First-principles data

cubic perovskite RbMgF3 (Pm-3m) / r2SCAN meta-GGA / B/G ratio 1.54 / longitudinal wave speed cL 5.88 km/s / transverse speed of sound 3.46 km/s / average sound speed v_avg 3.84 km/s / Debye temp. 481 K / lower limit of lattice thermal conductivity 1.3 W/m-K